First-principles data

Calculations on MgCrRh$_4$In$_2$ [P4/mmm] with r2SCAN meta-GGA yield a ΔE$_{hull}$ of 18 meV per atom, a cohesive energy E$_c$ of 4.44 eV atom⁻¹, a DOS(E$_F$) of 0.63 per eV per atom, an unrenormalized Sommerfeld coefficient γ$_0$ of 11.92 mJ/(mol K²) and a theoretical density of 9.70 g/cc.
With r2SCAN meta-GGA, we obtain for Ba$_2$Mn$_2$S$_5$ [P4/mmm] a ΔE$_{hull}$ of 93 meV per atom, a cohesive energy E$_c$ of 4.35 eV atom⁻¹, a DOS(E$_F$) of 0.31 per eV per atom, an unrenormalized Sommerfeld coefficient γ$_0$ of 6.66 mJ/(mol K²) and a theoretical density of 4.17 g/cc.
With r2SCAN meta-GGA, we obtain for LaCo2BC [Cmcm] a ΔE$_{hull}$ of 367 meV per atom, a cohesive energy E$_c$ of 5.41 eV atom⁻¹, a DOS(E$_F$) of 0.60 per eV per atom, an unrenormalized Sommerfeld coefficient γ$_0$ of 7.10 mJ/(mol K²) and a theoretical density of 7.24 g/cc.
With r2SCAN meta-GGA, we obtain for LaRuZn [P2$_1$/c] a ΔE$_{hull}$ of 65 meV per atom, a cohesive energy E$_c$ of 4.18 eV atom⁻¹, a DOS(E$_F$) of 0.50 per eV per atom, an unrenormalized Sommerfeld coefficient γ$_0$ of 3.51 mJ/(mol K²) and a theoretical density of 7.97 g/cc.